First-principles data

Task: estimate the DFT (r2SCAN) result for α-Sr.
Answer: unit cell volume 227.3 Å³ and number of atoms in the cell 4

Task: estimate the DFT (r2SCAN) result for β′-AgCd.
Answer: unit cell volume (2 atoms) 37.42 Å³ and volume per atom 18.71 Å³

Task: estimate the PET-OMAD-S (machine-learned potential) result for WMoPt2Al4 (Pmmm).
Answer: unit cell volume 117.2 Å³ and number of formula units Z 1

Task: estimate the DFT (r2SCAN) result for Mn4Rh4CuIr3Si4 (P-43m).
Answer: unit cell volume 211.1 Å³ and number of formula units Z 1

Task: estimate the r2SCAN+U+rVV10 result for MgMnI4 (R-3m).
Answer: unit cell volume (hexagonal axes, Z = 3) 614.5 Å³ and volume per atom 34.14 Å³

Task: estimate the r2SCAN+rVV10 result for Si2(CN2)N2 (Cc).
Answer: unit cell volume 354.8 Å³, number of formula units Z 4 and volume per atom 12.67 Å³

Task: estimate the r2SCAN+rVV10 result for Ga2TeSe (C2/m).
Answer: unit cell volume 885.3 Å³ and number of atoms in the cell 32

Q: What does DFT-PBEsol give for HfAl (P4/mmm)?
A: The unit cell volume is 36.55 Å³ and the number of atoms in the cell is 2.

Task: estimate the DFT (r2SCAN) result for CuZn7O8 (Amm2).
Answer: unit cell volume 374.4 Å³, number of atoms in the cell 32 and volume per atom 11.70 Å³

Task: estimate the DFT (r2SCAN) result for Eu3Dy2Si3 (Pnma).
Answer: unit cell volume (Z = 4) 858.9 Å³

Q: What does DFT (r2SCAN) give for Hf2Zr2Zn3 (P6/mmm)?
A: The unit cell volume (7 atoms) is 129.7 Å³ and the volume per atom is 18.53 Å³.

Task: estimate the PET-OMat-S (machine-learned potential) result for Al2SbP (P-4m2).
Answer: unit cell volume 100.8 Å³, number of atoms in the cell 4 and volume per atom 25.19 Å³

Q: What does PBE0 give for KRbZrClI3Br2 (P1)?
A: The unit cell volume (9 atoms) is 363.3 Å³.

Task: estimate the DFT (r2SCAN) result for Y2Pd2Ge (Immm).
Answer: unit cell volume (10 atoms) 204.7 Å³

Q: What does DFT (r2SCAN) give for Ni8Al (I4/mmm)?
A: The unit cell volume (18 atoms) is 192.6 Å³.

Task: estimate the r2SCAN+D3(BJ) result for WTiSe2Te2 (P-6m2).
Answer: unit cell volume 141.6 Å³ and number of atoms in the cell 6

Q: What does DFT-PBEsol give for MgY (P-6m2)?
A: The unit cell volume (6 atoms) is 163.9 Å³ and the volume per atom is 27.32 Å³.

Q: What does r2SCAN+D4 give for CClF3 (Cmc21)?
A: The unit cell volume (Z = 4) is 318.0 Å³.

Q: What does DFT (r2SCAN) give for W3Ru2 (R-3m)?
A: The unit cell volume (hexagonal axes, Z = 3) is 228.0 Å³.

Task: estimate the PET-OMat-S (machine-learned potential) result for Heusler-type Mn3Si.
Answer: unit cell volume 177.4 Å³ and number of formula units Z 4

Q: What does DFT (r2SCAN) give for Al7BN8 (Cm)?
A: The unit cell volume (32 atoms) is 313.9 Å³.

Task: estimate the DFT (r2SCAN) result for Nb5Rh (C2/m).
Answer: unit cell volume 206.5 Å³, number of atoms in the cell 12 and volume per atom 17.21 Å³

Q: What does r2SCAN+rVV10 give for MgHg2CdTe4 (I-42m)?
A: The unit cell volume (16 atoms) is 549.4 Å³.

Task: estimate the PET-OMAD-S (machine-learned potential) result for In3GaP4 (P-43m).
Answer: unit cell volume 192.2 Å³, number of formula units Z 1 and volume per atom 24.02 Å³